First-principles data

Within r²SCAN, ZrTl (space group P4/mmm) is found to have an ωp of 5.37 eV, a r.m.s. Fermi speed of 6.51 ×10⁵ m/s, a resistivity–mean free path product (ρλ) of 11.9 ×10⁻¹⁶ Ω m², a smallest principal plasma frequency of 4.08 eV, a max. plasma freq. of 5.91 eV and a product of resistivity and electron mean free path along the most favourable axis of 9.98 ×10⁻¹⁶ Ω m².
a LaPd₃/diamond(111) Schottky contact was studied in r²SCAN with HSE06 band edges (remark: this method failed its lab check), where its n-type barrier height equals 3.82 eV and its p-type barrier height equals 1.48 eV.
Within r²SCAN, Au₂PdMg₈ (space group C2/m) is found to have an average Bader volume of Mg of 7.6 Å3, an average Bader volume of Pd of 52.2 Å3 and an average Bader volume of Au of 49.6 Å3.
Within HSE, LiScVO4 (space group Imma) is found to have a calculated direct band gap of 3.03 eV.
Within r²SCAN, ScHf4N6 (space group Cmcm) is found to have a mass density of 10.62 g/cm3, a decomposition energy ΔEd (compound minus competing phases) of 23 meV atom⁻¹, a cohesive energy (E_coh) of 7.23 eV per atom and a total density of states (TDOS) at EF of 0.10 per eV per atom.
Ir₂K₃O₆ (space group R3̄) was studied in r²SCAN + spin-orbit coupling (remark: may be wrong, to judge by measurements), where its magnetocrystalline anisotropy constant equals -54.5 MJ/m³ and its magnetocrystalline anisotropy energy equals -61 meV per magnetic atom.
Within r²SCANh, AlSiCN (space group P3m1) is found to have a total magnetic moment per atom of 0.00 μ_B/atom.
CuPd(110) on top of B-ended aluminium diboride-structured ZrB₂(0001) was studied in r²SCAN+rVV10, where its ideal work of separation equals 4.31 J m-2, its min(W_sep, 2γ_metal) equals 3.90 J m-2, its angle of contact equals 0 degrees and its interfacial separation equals 1.82 Å.